Simulation summary

According to r2SCAN, Lu1 Pd2 Zn1 (space group Fm-3m) has a volume-normalized absorption cross-section of a small spherical particle in water, averaged over λ = 700–1350 nm of 2.8 μm² per μm³ and a volume-normalized absorption cross-section of a small spherical particle in water, averaged over λ = 400–700 nm of 36.4 μm² per μm³.
According to r²SCAN+rVV10, PdTeSe (space group P3m1) has a volume-normalized absorption cross-section of a small spherical particle in water, averaged over λ = 700–1350 nm of 3.1 μm² per μm³ and a volume-normalized absorption cross-section of a small spherical particle in water, averaged over λ = 400–700 nm of 13.1 μm² per μm³.
According to PBEsol, Pd3 Si1 (space group R-3c) (wavelength: 633, thickness: 10) has a volume-normalized absorption cross-section of a small spherical particle in water, averaged over λ = 700–1350 nm of 3.7 μm² per μm³ and an imaginary part of the interband dielectric function averaged over 800–2500 nm of 53.5.